DFT results

Task: estimate the r2SCAN+rVV10 result for KS9 [C2/c].
Answer: cell volume 2187 Å³ and number of formula units Z 8

Task: estimate the r2SCAN result for Fe7Pb [I4/mmm].
Answer: volume of the unit cell 211.3 Å³ and number of formula units Z 2

Q: What does PBE give for MgSnN$_{2}$ [No. 156]?
A: The volume of the conventional unit cell (Z = 1) is 57.77 Å³.

Task: estimate the r2SCAN result for Na$_{6}$LiAl$_{3}$Ge$_{2}$O$_{12}$ [No. 7].
Answer: unit cell volume (48 atoms) 602.4 Å³

Task: estimate the r2SCAN result for ScMgPdCu [No. 129].
Answer: volume of the conventional unit cell 132.9 Å³ and number of formula units Z 2

Task: estimate the MACE-MPA-0 (machine-learned potential) result for Cu$_{2}$InAlS$_{2}$Se$_{2}$ [No. 1].
Answer: unit cell volume 176.2 Å³ and number of formula units Z 1

Q: What does SevenNet-l3i5 (machine-learned potential) give for BaSnS$_{3}$ [No. 99]?
A: The conventional cell volume (Z = 1) is 140.8 Å³.

Task: estimate the r2SCAN result for Ta$_{2}$Au$_{2}$Al$_{2}$C [No. 164].
Answer: volume of the unit cell 108.0 Å³ and number of formula units Z 1

Task: estimate the PET-OMAD-S (machine-learned potential) result for ordered MoGe$_{0.5}$Si$_{1.5}$ [No. 39].
Answer: cell volume V (24 atoms) 327.7 Å³

Task: estimate the PET-OMat-S (machine-learned potential) result for Mg$_{2}$Ga$_{2}$Al$_{3}$ [No. 12].
Answer: volume of the unit cell 263.3 Å³ and number of formula units Z 2

Q: What does PBEsol give for BaAg$_{2}$SnSe$_{4}$ [No. 3]?
A: The unit cell volume is 416.6 Å³, the number of formula units Z is 2 and the volume per atom is 26.04 Å³.

Task: estimate the PBEsol result for ordered Ta$_{0.25}$Nb$_{0.75}$FeCoGa [No. 215].
Answer: unit cell volume (16 atoms) 201.2 Å³

Task: estimate the r2SCAN+rVV10 result for ordered Hf$_{0.5}$Zr$_{0.5}$Cl [No. 160].
Answer: unit cell volume (hexagonal axes) 265.2 Å³ and number of atoms in the cell 12

Task: estimate the BEEF-vdW result for Cu$_{2}$STe [No. 122].
Answer: volume of the unit cell 351.1 Å³, number of formula units Z 4 and volume per atom 21.95 Å³

Task: estimate the r2SCAN result for SrYIrO6 [P-31c].
Answer: unit cell volume 271.3 Å³ and number of formula units Z 2

Q: What does PBE give for Tl$_{2}$Te$_{5}$ [No. 87]?
A: The conventional cell volume (Z = 2) is 524.0 Å³.